Calculated properties

compound & space group & functional & electron λ$_{mfp}$(300 K) [nm] \\
\hline
V3PN & Cmcm & phonons alone in PBEsol, at 300 K & 1.7 \\